DFT results

Q: What does r2SCAN+U give for Ni<sub>2</sub>CoTeO<sub>6</sub> (space group #146)?
A: The sizes of spin moments (with spin-orbit coupling, Ni) is 1.68 μB and the sizes of spin moments (with spin-orbit coupling, Co) is 2.59 μB.

Q: What does r2SCAN+U give for Ag2MnTeO6 (space group R3)?
A: The sizes of spin moments (with spin-orbit coupling, Mn) is 2.69 μB and the net spin moment (with spin-orbit coupling) is 3.00 μB per formula unit.